compound, space group, method, result
monoclinic In2SSe2, Cm, PBEsol, lowest optical phonon at the zone centre (negative if imaginary) 22.75 cm⁻¹
tetragonal Rh4AuAl5, P4/mmm, r2SCAN, permittivity at 633 nm (ε1) -7.9; permittivity at 633 nm (ε2) 15
Co3OF5, P-1, r2SCAN+U, mean Bader charge (Co) 1.63 e; mean Bader charge (O) -1.06 e; mean Bader charge (F) -0.77 e
monoclinic BaGaAl, C2, r2SCAN, nearest neighbours (Ga–Al) 2.54 Å; nearest neighbours (Ba–Ga) 3.35 Å; nearest neighbours (Ba–Al) 3.42 Å